compound	symmetry	system	theory	remark	result	observed
Ga2Te3	#109	-	r2SCAN+rVV10	-	electron eff. mass (ab plane) 0.38 m₀; effective mass of electrons along the crystallographic c axis 0.42 m₀	Ga2Te3 (α, cubic, F-43m): electron mass = 0.39 m_e
ordered Ga0.5Al0.5P0.5As0.5	#160	keeping the InAlPAs lattice	DFT-HSE06	-	calculated direct band gap 1.419 eV	-
Ag2HgGeSe2S2	#5	-	DFT-HSE06	-	average volume per atom 24.9 Å³ per atom	-
TiMo3S5Te3	#156	-	HSE06+D3(BJ)	-	lowest zone-center optical phonon frequency (negative if imaginary) 23.41 1/cm	-
SrScAsH2	#63	-	DFT-HSE06	-	calculated bandgap 0.31 eV	-
Sr2InAlSe5	#36	-	r2SCAN+rVV10	-	hull distance 21 meV atom⁻¹; energy of cohesion 4.19 eV/atom; volumetric mass density 5.02 g/cm^3	-
cubic Laves phase LuAl2	-	-	DFT-r2SCAN	-	phonon energy at 50% accumulation of the 77 K electrical resistivity 13 meV	-
N_Ge at the NiGe(101)/Ge(111) interface	-	at a coverage of 1.79 × 10¹⁴ atoms cm⁻²	DFT-r2SCAN	another sort of site lies lower; the Fermi level reaches a band edge; an idealized interface; this method failed its lab check	n-SBH shift relative to the undoped interface 0.09 eV	-
Ce5Cm3N8	#166	-	DFT-r2SCAN	-	enthalpy of formation -1.65 eV/atom	-
Mn5Al2B2	#64	-	PBEsol+DMFT at 600 K with a fixed double counting, paramagnetic	-	gap in the paramagnetic DMFT spectral function 0.0 eV; largest instantaneous local magnetic moment along one axis from DMFT 2.44 μ_B; largest long-lived local moment along one axis in paramagnetic DMFT 1.60 μ_B	-
LaTa3O9	Pnma	-	DFT-r2SCAN	-	square root of the per-axis mean-square displacement (MSD) of La at 0 K 0.035 angstrom; square root of the per-axis mean-square displacement (MSD) of Ta at 0 K 0.027 angstrom; square root of the per-axis mean-square displacement (MSD) of O at 0 K 0.055 angstrom	-
Heusler Rh2MnGe(111) surface	-	-	DFT-r2SCAN	-	surface energy γ 1.86 J m⁻²	-